DFT results

* Hg2GeS4 [I-42m]: r2SCAN+rVV10 field gradient Vzz (Ge) 2.75 ×10²¹ V/m², field gradient's asymmetry (Ge) 0.00, quadrupole coupling size (Ge) 13.0 MHz, highest NQR line (Ge) 2.17 MHz, field gradient Vzz (S) 10.2 ×10²¹ V/m², field gradient's asymmetry (S) 0.94
* Mo5SiB2 [I4/mcm]: DFT (r2SCAN) field gradient Vzz (Si) 1.55 ×10²¹ V/m², field gradient's asymmetry (Si) 0.00, field gradient Vzz (B) 0.55 ×10²¹ V/m², field gradient's asymmetry (B) 0.29, quadrupole coupling size (B) 0.542 MHz, highest NQR line (B) 0.275 MHz
* TiPdPtZn [I-4m2]: DFT (r2SCAN) field gradient Vzz (Zn) -0.17 ×10²¹ V/m², field gradient's asymmetry (Zn) 0.00, quadrupole coupling size (Zn) 0.494 MHz, highest NQR line (Zn) 0.148 MHz
* La4Mn3RuSi4 [P-4m2]: DFT (r2SCAN) field gradient Vzz (Ru) -0.43 ×10²¹ V/m², field gradient's asymmetry (Ru) 0.00, quadrupole coupling size (Ru) 4.76 MHz, highest NQR line (Ru) 1.43 MHz
* Cs2Rb3F5 [C2/m]: DFT (r2SCAN) field gradient Vzz (Cs) 1.37 ×10²¹ V/m², field gradient's asymmetry (Cs) 0.36, quadrupole coupling size (Cs) 0.113 MHz, highest NQR line (Cs) 0.024 MHz
* Gd2GeO4(CO3) [P-1]: DFT (r2SCAN) field gradient Vzz (Ge) 5.57 ×10²¹ V/m², field gradient's asymmetry (Ge) 0.39, quadrupole coupling size (Ge) 26.4 MHz, highest NQR line (Ge) 4.34 MHz, field gradient Vzz (C) 3.05 ×10²¹ V/m², field gradient's asymmetry (C) 0.11
* LaHfF7 [P2_1]: DFT (r2SCAN) field gradient Vzz (La) -7.12 ×10²¹ V/m², field gradient's asymmetry (La) 0.94, quadrupole coupling size (La) 35.5 MHz, highest NQR line (La) 6.87 MHz, field gradient Vzz (Hf) 3.28 ×10²¹ V/m², field gradient's asymmetry (Hf) 0.71
* Ti2Fe2Ir2ZnAl [P-4m2]: DFT (r2SCAN) field gradient Vzz (Al) -0.33 ×10²¹ V/m², field gradient's asymmetry (Al) 0.59, quadrupole coupling size (Al) 1.16 MHz, highest NQR line (Al) 0.327 MHz
* Nb14ZnSn [P4/mmm]: DFT (r2SCAN) field gradient Vzz (Zn) -0.67 ×10²¹ V/m², field gradient's asymmetry (Zn) 0.00, quadrupole coupling size (Zn) 1.96 MHz, highest NQR line (Zn) 0.589 MHz, field gradient Vzz (Sn) 0.15 ×10²¹ V/m², field gradient's asymmetry (Sn) 0.00
* C3H3CuN2 [P2_1/c]: r2SCAN+rVV10 field gradient Vzz (Cu) 7.65 ×10²¹ V/m², field gradient's asymmetry (Cu) 0.35, quadrupole coupling size (Cu) 40.7 MHz, highest NQR line (Cu) 20.8 MHz
* SrPb2MnBr8 [P2/m]: r2SCAN+U+rVV10 field gradient Vzz (Sr) 3.19 ×10²¹ V/m², field gradient's asymmetry (Sr) 0.67, quadrupole coupling size (Sr) 23.5 MHz, highest NQR line (Sr) 3.78 MHz, field gradient Vzz (Pb) 3.21 ×10²¹ V/m², field gradient's asymmetry (Pb) 0.80
* Ag5Au2Bi [Immm]: DFT (r2SCAN) field gradient Vzz (Bi) 15.1 ×10²¹ V/m², field gradient's asymmetry (Bi) 0.55, quadrupole coupling size (Bi) 154 MHz, highest NQR line (Bi) 25.0 MHz
* A15 Ta3Au [Pm-3n]: DFT (r2SCAN) field gradient Vzz (Ta) 5.37 ×10²¹ V/m², field gradient's asymmetry (Ta) 0.00, quadrupole coupling size (Ta) 411 MHz, highest NQR line (Ta) 88.1 MHz, field gradient Vzz (Au) 0.00 ×10²¹ V/m²
* YSc3P4 [Cmmm]: DFT (r2SCAN) field gradient Vzz (Y) -0.24 ×10²¹ V/m², field gradient's asymmetry (Y) 0.84
* Y2NiB10 [Pbam]: DFT (r2SCAN) field gradient Vzz (Y) 0.99 ×10²¹ V/m², field gradient's asymmetry (Y) 0.60, field gradient Vzz (Ni) -4.98 ×10²¹ V/m², field gradient's asymmetry (Ni) 0.78, quadrupole coupling size (Ni) 19.5 MHz, highest NQR line (Ni) 10.7 MHz
* Fe8Co2Ga [C2/m]: DFT (r2SCAN) field gradient Vzz (Co) -1.91 ×10²¹ V/m², field gradient's asymmetry (Co) 0.76, quadrupole coupling size (Co) 19.4 MHz, highest NQR line (Co) 3.89 MHz, field gradient Vzz (Ga) 3.07 ×10²¹ V/m², field gradient's asymmetry (Ga) 0.32
* GaV4N2S [P-6m2]: DFT (r2SCAN) field gradient Vzz (Ga) -15.9 ×10²¹ V/m², field gradient's asymmetry (Ga) 0.00, quadrupole coupling size (Ga) 65.7 MHz, highest NQR line (Ga) 32.9 MHz, field gradient Vzz (N) 0.09 ×10²¹ V/m², field gradient's asymmetry (N) 0.00
* Ca3AgZn3 [C2/m]: DFT (r2SCAN) field gradient Vzz (Ag) 2.68 ×10²¹ V/m², field gradient's asymmetry (Ag) 0.94
* ScSnO2F [P4mm]: DFT (r2SCAN) field gradient Vzz (O) 3.29 ×10²¹ V/m², field gradient's asymmetry (O) 0.39, quadrupole coupling size (O) 2.04 MHz, highest NQR line (O) 0.594 MHz, field gradient Vzz (F) 3.03 ×10²¹ V/m², field gradient's asymmetry (F) 0.00
* C5H4BrClCuN [P2_1/c]: r2SCAN+rVV10 field gradient Vzz (Cl) 35.6 ×10²¹ V/m², field gradient's asymmetry (Cl) 0.09, quadrupole coupling size (Cl) 70.3 MHz, highest NQR line (Cl) 35.2 MHz
* USb [R-3m]: r2SCAN+rVV10 field gradient Vzz (Sb) -2.56 ×10²¹ V/m², field gradient's asymmetry (Sb) 0.00, quadrupole coupling size (Sb) 33.6 MHz, highest NQR line (Sb) 10.1 MHz
* Ca2RuP4 [P2_1/c]: DFT (r2SCAN) field gradient Vzz (Ca) 1.61 ×10²¹ V/m², field gradient's asymmetry (Ca) 0.72, quadrupole coupling size (Ca) 1.59 MHz, highest NQR line (Ca) 0.322 MHz, field gradient Vzz (Ru) 12.2 ×10²¹ V/m², field gradient's asymmetry (Ru) 0.15
* Hf3TcRu2 [P4/mmm]: DFT (r2SCAN) field gradient Vzz (Tc) 3.35 ×10²¹ V/m², field gradient's asymmetry (Tc) 0.00, quadrupole coupling size (Tc) 10.4 MHz, highest NQR line (Tc) 1.74 MHz, field gradient Vzz (Ru) -1.97 ×10²¹ V/m², field gradient's asymmetry (Ru) 0.00
* CaMoNiP2 [I-4m2]: DFT (r2SCAN) field gradient Vzz (Ca) -1.38 ×10²¹ V/m², field gradient's asymmetry (Ca) 0.00, quadrupole coupling size (Ca) 1.36 MHz, highest NQR line (Ca) 0.292 MHz, field gradient Vzz (Mo) 3.62 ×10²¹ V/m², field gradient's asymmetry (Mo) 0.00
* BaCoAl6 [P4/mmm]: DFT (r2SCAN) field gradient Vzz (Ba) 5.95 ×10²¹ V/m², field gradient's asymmetry (Ba) 0.00, quadrupole coupling size (Ba) 34.0 MHz, highest NQR line (Ba) 17.0 MHz
* CaLaMg2Ag4 [R-3m]: DFT (r2SCAN) field gradient Vzz (Ca) 0.26 ×10²¹ V/m², field gradient's asymmetry (Ca) 0.00, quadrupole coupling size (Ca) 0.252 MHz, highest NQR line (Ca) 0.054 MHz, field gradient Vzz (La) 3.60 ×10²¹ V/m², field gradient's asymmetry (La) 0.00
* Au2SiS3 [Pnnm]: r2SCAN+rVV10 field gradient Vzz (Si) 1.06 ×10²¹ V/m², field gradient's asymmetry (Si) 0.24
* Ce4RuAt5 [C2/m]: r2SCAN+rVV10 field gradient Vzz (Ru) 14.2 ×10²¹ V/m², field gradient's asymmetry (Ru) 0.31, quadrupole coupling size (Ru) 158 MHz, highest NQR line (Ru) 46.6 MHz
* RbAgRhF6 [P312]: DFT (r2SCAN) field gradient Vzz (Rb) -1.84 ×10²¹ V/m², field gradient's asymmetry (Rb) 0.00, quadrupole coupling size (Rb) 5.94 MHz, highest NQR line (Rb) 2.97 MHz, field gradient Vzz (Ag) 5.37 ×10²¹ V/m², field gradient's asymmetry (Ag) 0.00
* Ba2Mg3In [R-3m]: DFT (r2SCAN) field gradient Vzz (Ba) -1.55 ×10²¹ V/m², field gradient's asymmetry (Ba) 0.00, quadrupole coupling size (Ba) 8.84 MHz, highest NQR line (Ba) 4.42 MHz, field gradient Vzz (Mg) -0.26 ×10²¹ V/m², field gradient's asymmetry (Mg) 0.04
* YAu11In [C2/m]: DFT (r2SCAN) field gradient Vzz (Y) 1.30 ×10²¹ V/m², field gradient Vzz (In) -7.73 ×10²¹ V/m², field gradient's asymmetry (In) 0.13, quadrupole coupling size (In) 144 MHz, highest NQR line (In) 24.0 MHz
* CuMg6ZnO8 [P4/mmm]: r2SCAN+U field gradient Vzz (Cu) 27.1 ×10²¹ V/m², field gradient's asymmetry (Cu) 0.10, quadrupole coupling size (Cu) 144 MHz, highest NQR line (Cu) 72.1 MHz, field gradient Vzz (Zn) -1.00 ×10²¹ V/m², field gradient's asymmetry (Zn) 0.30